Computed values

Formula & Symmetry & Theory & Magnetic moment [μB/formula unit] \\
\hline
Mn₄Cu₃CaO₁₂ & Im-3, no. 204 & PBE+U & 14.90 \\